Computed values

crystal & space group & functional & result & expt. \\
\hline
scandium tungsten indium carbide Sc4W2In3C3 & C2/c, monoclinic & r2SCAN meta-GGA & energy above hull 0.0 meV/atom; cohesive energy 5.74 eV/atom; states at Fermi level 0.31 per eV per atom; unenhanced Sommerfeld coefficient 8.6 mJ/(mol K²); density 7.75 g/cm³; formation energy with spin-orbit coupling -0.556 eV/atom & - \\
V2WMn intermetallic & P4/mmm, tetragonal & r2SCAN meta-GGA & energy above hull 49 meV/atom; cohesive energy 5.24 eV/atom; states at Fermi level 0.42 per eV per atom; unenhanced Sommerfeld coefficient 4.00 mJ/(mol K²); density 10.15 g/cm³; formation energy with spin-orbit coupling -0.099 eV/atom & - \\
Sc2MgAu2 & P4/mbm & r2SCAN meta-GGA & energy above hull 0.0 meV/atom; cohesive energy 4.07 eV/atom; states at Fermi level 0.80 per eV per atom; unenhanced Sommerfeld coefficient 9.50 mJ/(mol K²); density 8.29 g/cm³; formation energy with spin-orbit coupling -0.783 eV/atom & - \\
Ni2Si & P4/nmm & r2SCAN meta-GGA & energy above hull 63 meV/atom; cohesive energy 5.12 eV/atom; states at Fermi level 0.17 per eV per atom; unenhanced Sommerfeld coefficient 1.17 mJ/(mol K²); density 7.17 g/cm³ & Ni2Si (orthorhombic, Pnma): density 7.4 g/cm³ (298 K) \\
NaCaNi intermetallic & P-3m1, trigonal & r2SCAN meta-GGA & energy above hull 6 meV/atom; cohesive energy 2.67 eV/atom; states at Fermi level 0.51 per eV per atom; unenhanced Sommerfeld coefficient 3.63 mJ/(mol K²); density 2.26 g/cm³ & - \\
KCrCl2F & P4/mmm, tetragonal & r2SCAN+U & energy above hull 6 meV/atom; states at Fermi level 0.04 per eV per atom; unenhanced Sommerfeld coefficient 0.50 mJ/(mol K²); density 2.87 g/cm³ & - \\
RhPd4Au intermetallic & C2/m, monoclinic & r2SCAN meta-GGA & energy above hull 68 meV/atom; cohesive energy 4.18 eV/atom; states at Fermi level 0.97 per eV per atom; unenhanced Sommerfeld coefficient 13.68 mJ/(mol K²); density 13.18 g/cm³; formation energy with spin-orbit coupling 0.025 eV/atom & - \\
Y5ScAl6 intermetallic & Immm, orthorhombic & r2SCAN meta-GGA & energy above hull 49 meV/atom; cohesive energy 4.28 eV/atom; states at Fermi level 0.34 per eV per atom; unenhanced Sommerfeld coefficient 9.6 mJ/(mol K²); density 3.98 g/cm³ & - \\
ScZr2Fe4Ge4 & Immm & r2SCAN meta-GGA & energy above hull 24 meV/atom; cohesive energy 5.01 eV/atom; states at Fermi level 0.49 per eV per atom; unenhanced Sommerfeld coefficient 12.6 mJ/(mol K²); density 7.10 g/cm³ & - \\
CmPN3 & P2_1, monoclinic & r2SCAN meta-GGA & energy above hull 116 meV/atom; cohesive energy 5.16 eV/atom; states at Fermi level 0.19 per eV per atom; unenhanced Sommerfeld coefficient 0.53 ×10⁻⁴ k_B/K per atom; density 8.04 g/cm³; net moment 6 μB per formula unit & - \\
Ag3Bi intermetallic & Pmmn, orthorhombic & r2SCAN meta-GGA & energy above hull 78 meV/atom; cohesive energy 2.64 eV/atom; states at Fermi level 0.31 per eV per atom; unenhanced Sommerfeld coefficient 2.88 mJ/(mol K²); density 10.71 g/cm³; formation energy with spin-orbit coupling 0.096 eV/atom & - \\
BaPt5Au7 & Imm2 & r2SCAN meta-GGA & energy above hull 30 meV/atom; cohesive energy 4.42 eV/atom; states at Fermi level 0.45 per eV per atom; unenhanced Sommerfeld coefficient 13.8 mJ/(mol K²); density 17.06 g/cm³; formation energy with spin-orbit coupling -0.221 eV/atom & - \\
Cr2Pd9Bi intermetallic & P4/mmm, tetragonal & r2SCAN meta-GGA & energy above hull 10 meV/atom; cohesive energy 4.02 eV/atom; states at Fermi level 0.99 per eV per atom; unenhanced Sommerfeld coefficient 28.0 mJ/(mol K²); density 11.3 g/cm³; formation energy with spin-orbit coupling -0.158 eV/atom & - \\
La6IrSe3S2 & C2/m & r2SCAN+rVV10 & energy above hull 7 meV/atom; cohesive energy 6.02 eV/atom; states at Fermi level 0.52 per eV per atom; unenhanced Sommerfeld coefficient 14.8 mJ/(mol K²); density 6.77 g/cm³; formation energy with spin-orbit coupling -2.080 eV/atom & - \\
YZrIr intermetallic & Pnma, orthorhombic & r2SCAN meta-GGA & energy above hull 0.0 meV/atom; cohesive energy 6.47 eV/atom; states at Fermi level 0.85 per eV per atom; unenhanced Sommerfeld coefficient 5.97 mJ/(mol K²); density 9.21 g/cm³; formation energy with spin-orbit coupling -0.830 eV/atom & - \\
iron nickel phosphide FeNiP & P4/nmm, tetragonal & r2SCAN meta-GGA & energy above hull 101 meV/atom; cohesive energy 4.57 eV/atom; states at Fermi level 0.40 per eV per atom; unenhanced Sommerfeld coefficient 2.82 mJ/(mol K²); density 7.09 g/cm³ & - \\